Calculated properties

Q: What does DFT-r2SCAN give for AgNiF3 [Pnma]?
A: The largest atomic moment is 1.69 μB, the magnetisation is 0.00 T and the lead of parallel spins over the best other order is -82 meV per magnetic atom.

Q: What does r2SCAN+rVV10 with HSE06 band edges give for ZnSe$_2$(110)/As$_2$Se$_3$(010)?
A: The valence offset (film less substrate) is 0.530 eV and the conduction offset (film less substrate) is 0.218 eV.

Task: estimate the r2SCAN+U result for Cu2MnO4 [Fdd2].
Answer: mean Bader basin volume (Cu) 9.8 Å³, mean Bader basin volume (Mn) 9.6 Å³ and mean Bader basin volume (O) 12.1 Å³

Task: estimate the DFT-r2SCAN result for orthorhombic ZrHfB$_4$ [Pmmm].
Answer: absorption of a small sphere in water (400 to 700 nm) 14 μm²/μm³ and absorption of a small sphere in water (700 to 1350 nm) 4.7 μm²/μm³

Task: estimate the vdW-DF-cx result for hexagonal Bi$_2$Ge$_3$O$_9$ [P6$_3$/m].
Answer: isotropic shear modulus 31.8 GPa, isotropic Young's modulus 79.1 GPa, isotropic Poisson's ratio 0.245, elastic constant C11 107 GPa, elastic constant C12 20.5 GPa and elastic constant C13 32.7 GPa

Q: What does r2SCAN+rVV10 give for Tl3TeCl [C2/m]?
A: The energy above hull is 54 meV/atom, the cohesive energy is 2.81 eV/atom, the density is 7.85 g/cm³ and the formation energy with spin-orbit coupling is -0.572 eV/atom.

Task: estimate the HSE06+D3 result for monoclinic In$_3$YS$_6$ [P2$_1$/m].
Answer: net moment 0.00 μB per atom

Q: What does DFT-r2SCAN give for tetragonal Ag$_3$SrGe [I4mm]?
A: The plasma frequency is 3.96 eV, the rms Fermi velocity is 5.83 ×10⁵ m/s, the resistivity times mean free path is 19.9 ×10⁻¹⁶ Ω m², the lowest plasma frequency is 3.73 eV, the highest plasma frequency is 4.39 eV and the resistivity times mean free path along best axis is 16.6 ×10⁻¹⁶ Ω m².